First-principles data

CaPt₃Al₅ [#63] by r²SCAN -> calcium electric field gradient (Vzz) 1.28 ×10²¹ V/m², EFG asymmetry (Ca) 0.12, size of the Ca NMR quadrupolar coupling CQ 1.26 MHz, highest ν_NQR(Ca) 0.270 MHz
cubic double perovskite Ba₂ZnReO₆ by r²SCAN -> barium electric field gradient (Vzz) -2.47 ×10²¹ V/m², EFG asymmetry (Ba) 0.00, size of the Ba NMR quadrupolar coupling CQ 14.1 MHz, highest ν_NQR(Ba) 7.04 MHz, zinc electric field gradient (Vzz) -0.22 ×10²¹ V/m², EFG asymmetry (Zn) 0.00
C₁₃H₁₆Cl₂N₄O₄S [#2] by r²SCAN+rVV10 -> sulfur electric field gradient (Vzz) 5.48 ×10²¹ V/m², EFG asymmetry (S) 0.28, size of the S NMR quadrupolar coupling CQ 9.19 MHz, highest ν_NQR(S) 4.65 MHz
Y₅Ir₂Zn [#140] by r²SCAN -> zinc electric field gradient (Vzz) 0.86 ×10²¹ V/m², EFG asymmetry (Zn) 0.00, size of the Zn NMR quadrupolar coupling CQ 2.54 MHz, highest ν_NQR(Zn) 0.761 MHz
Ta3Ge [I-4] by r²SCAN -> germanium electric field gradient (Vzz) 6.52 ×10²¹ V/m², EFG asymmetry (Ge) 0.24, size of the Ge NMR quadrupolar coupling CQ 30.9 MHz, highest ν_NQR(Ge) 5.12 MHz
Pr₃ReO₈ [#14] by r²SCAN -> rhenium electric field gradient (Vzz) 11.0 ×10²¹ V/m², EFG asymmetry (Re) 0.28, size of the Re NMR quadrupolar coupling CQ 518 MHz, highest ν_NQR(Re) 153 MHz
ordered Cs₀.₅K₀.₅B₄O₆F [#150] by r²SCAN -> cesium electric field gradient (Vzz) 1.23 ×10²¹ V/m², EFG asymmetry (Cs) 0.00, size of the Cs NMR quadrupolar coupling CQ 0.102 MHz, highest ν_NQR(Cs) 0.022 MHz, potassium electric field gradient (Vzz) 1.68 ×10²¹ V/m², EFG asymmetry (K) 0.00
Cs₃NaMnCl₆ [#167] by r²SCAN+U+rVV10 -> chlorine electric field gradient (Vzz) 4.60 ×10²¹ V/m², EFG asymmetry (Cl) 0.21, size of the Cl NMR quadrupolar coupling CQ 9.09 MHz, highest ν_NQR(Cl) 4.58 MHz
SrSnIrO₆ [#163] by r²SCAN -> oxygen electric field gradient (Vzz) 7.14 ×10²¹ V/m², EFG asymmetry (O) 0.43, size of the O NMR quadrupolar coupling CQ 4.42 MHz, highest ν_NQR(O) 1.28 MHz
C₆H₁₈B₃Cl₆N₃Si₃ [#161] by r²SCAN+rVV10 -> nitrogen electric field gradient (Vzz) 3.53 ×10²¹ V/m², EFG asymmetry (N) 0.48, size of the N NMR quadrupolar coupling CQ 1.74 MHz, highest ν_NQR(N) 1.52 MHz, silicon electric field gradient (Vzz) -8.41 ×10²¹ V/m², EFG asymmetry (Si) 0.61
LiTl2PbBr5 [Cmc21] by r²SCAN+rVV10 -> lithium electric field gradient (Vzz) 0.088 ×10²¹ V/m², EFG asymmetry (Li) 0.06, size of the Li NMR quadrupolar coupling CQ 0.085 MHz, highest ν_NQR(Li) 0.042 MHz, lead electric field gradient (Vzz) 6.28 ×10²¹ V/m², EFG asymmetry (Pb) 0.84
AlSnP₁₄ [#62] by r²SCAN -> aluminum electric field gradient (Vzz) 0.88 ×10²¹ V/m², EFG asymmetry (Al) 0.95, size of the Al NMR quadrupolar coupling CQ 3.10 MHz, highest ν_NQR(Al) 0.828 MHz, tin electric field gradient (Vzz) -17.4 ×10²¹ V/m², EFG asymmetry (Sn) 0.25
DyRh₃Si₂ [#191] by r²SCAN -> rhodium electric field gradient (Vzz) 4.85 ×10²¹ V/m², EFG asymmetry (Rh) 0.08, silicon electric field gradient (Vzz) -4.04 ×10²¹ V/m², EFG asymmetry (Si) 0.00
U₂PH₂S [#164] by r²SCAN -> phosphorus electric field gradient (Vzz) -0.72 ×10²¹ V/m², EFG asymmetry (P) 0.00, hydrogen electric field gradient (Vzz) -0.53 ×10²¹ V/m², EFG asymmetry (H) 0.00, size of the H NMR quadrupolar coupling CQ 0.037 MHz, highest ν_NQR(H) 0.028 MHz
ZnIn₂SnSb₄ [#121] by r²SCAN+rVV10 -> zinc electric field gradient (Vzz) 0.093 ×10²¹ V/m², EFG asymmetry (Zn) 0.00, size of the Zn NMR quadrupolar coupling CQ 0.273 MHz, highest ν_NQR(Zn) 0.082 MHz, indium electric field gradient (Vzz) -0.87 ×10²¹ V/m², EFG asymmetry (In) 0.00
La₁₂Zn₅In [#71] by r²SCAN -> indium electric field gradient (Vzz) -6.50 ×10²¹ V/m², EFG asymmetry (In) 0.73, size of the In NMR quadrupolar coupling CQ 121 MHz, highest ν_NQR(In) 19.3 MHz
Ca₃Ag₂Ga₉ [#71] by r²SCAN -> silver electric field gradient (Vzz) -0.95 ×10²¹ V/m², EFG asymmetry (Ag) 0.95
Rb₂MnP₄O₁₂ [#14] by r²SCAN+U -> manganese electric field gradient (Vzz) 1.22 ×10²¹ V/m², EFG asymmetry (Mn) 0.50, size of the Mn NMR quadrupolar coupling CQ 9.74 MHz, highest ν_NQR(Mn) 2.80 MHz
Sc₃MnIn₃Ge₂ [#189] by r²SCAN -> germanium electric field gradient (Vzz) -7.54 ×10²¹ V/m², EFG asymmetry (Ge) 0.00, size of the Ge NMR quadrupolar coupling CQ 35.7 MHz, highest ν_NQR(Ge) 5.96 MHz
NiIrGe₂ [#26] by r²SCAN -> nickel electric field gradient (Vzz) -1.85 ×10²¹ V/m², EFG asymmetry (Ni) 0.77, size of the Ni NMR quadrupolar coupling CQ 7.23 MHz, highest ν_NQR(Ni) 3.96 MHz
La8Ir3PTe4 [R-3m] by r²SCAN+rVV10 -> phosphorus electric field gradient (Vzz) 0.83 ×10²¹ V/m², EFG asymmetry (P) 0.00
K₂FeGeTe₄ [#121] by r²SCAN+rVV10 -> germanium electric field gradient (Vzz) -0.57 ×10²¹ V/m², EFG asymmetry (Ge) 0.85, size of the Ge NMR quadrupolar coupling CQ 2.68 MHz, highest ν_NQR(Ge) 0.420 MHz, tellurium electric field gradient (Vzz) 52.7 ×10²¹ V/m², EFG asymmetry (Te) 0.21
C₁₀H₈Br₂N₂Pb [#15] by r²SCAN+rVV10 -> nitrogen electric field gradient (Vzz) -7.17 ×10²¹ V/m², EFG asymmetry (N) 0.11, size of the N NMR quadrupolar coupling CQ 3.54 MHz, highest ν_NQR(N) 2.75 MHz, lead electric field gradient (Vzz) -14.0 ×10²¹ V/m², EFG asymmetry (Pb) 0.36
FeAl₂SnO₆ [#1] by r²SCAN+U -> iron electric field gradient (Vzz) 18.5 ×10²¹ V/m², EFG asymmetry (Fe) 0.12, tin electric field gradient (Vzz) 6.15 ×10²¹ V/m², EFG asymmetry (Sn) 0.17
Mo₄FeB₃ [#140] by r²SCAN -> molybdenum electric field gradient (Vzz) -5.14 ×10²¹ V/m², EFG asymmetry (Mo) 0.01, size of the Mo NMR quadrupolar coupling CQ 2.73 MHz, highest ν_NQR(Mo) 0.820 MHz, iron electric field gradient (Vzz) 2.76 ×10²¹ V/m², EFG asymmetry (Fe) 0.06
RaThAs₂ [#166] by r²SCAN+rVV10 -> radium electric field gradient (Vzz) -19.0 ×10²¹ V/m², EFG asymmetry (Ra) 0.00, thorium electric field gradient (Vzz) 8.16 ×10²¹ V/m², EFG asymmetry (Th) 0.00, size of the Th NMR quadrupolar coupling CQ 613 MHz, highest ν_NQR(Th) 184 MHz
Rh₆ZnP₄ [#187] by r²SCAN -> zinc electric field gradient (Vzz) 0.69 ×10²¹ V/m², EFG asymmetry (Zn) 0.00, size of the Zn NMR quadrupolar coupling CQ 2.02 MHz, highest ν_NQR(Zn) 0.607 MHz
PbMn(SO₄)₂ [#96] by r²SCAN+U -> lead electric field gradient (Vzz) 15.1 ×10²¹ V/m², EFG asymmetry (Pb) 0.52, manganese electric field gradient (Vzz) -2.06 ×10²¹ V/m², EFG asymmetry (Mn) 0.96, size of the Mn NMR quadrupolar coupling CQ 16.4 MHz, highest ν_NQR(Mn) 4.38 MHz
LaNi2Al [Pmmn] by r²SCAN -> lanthanum electric field gradient (Vzz) -10.6 ×10²¹ V/m², EFG asymmetry (La) 0.23, size of the La NMR quadrupolar coupling CQ 52.9 MHz, highest ν_NQR(La) 11.3 MHz, nickel electric field gradient (Vzz) 7.12 ×10²¹ V/m², EFG asymmetry (Ni) 0.25
Zr₂PtZn [#123] by r²SCAN -> zirconium electric field gradient (Vzz) -0.52 ×10²¹ V/m², EFG asymmetry (Zr) 0.00, size of the Zr NMR quadrupolar coupling CQ 2.20 MHz, highest ν_NQR(Zr) 0.661 MHz, zinc electric field gradient (Vzz) 2.00 ×10²¹ V/m², EFG asymmetry (Zn) 0.00
YHf₂Ga₂ [#127] by r²SCAN -> gallium electric field gradient (Vzz) 5.42 ×10²¹ V/m², EFG asymmetry (Ga) 0.59, size of the Ga NMR quadrupolar coupling CQ 22.4 MHz, highest ν_NQR(Ga) 11.8 MHz
Y₃Ir₇Zn₂ [#166] by r²SCAN -> zinc electric field gradient (Vzz) -8.44 ×10²¹ V/m², EFG asymmetry (Zn) 0.00, size of the Zn NMR quadrupolar coupling CQ 24.9 MHz, highest ν_NQR(Zn) 7.47 MHz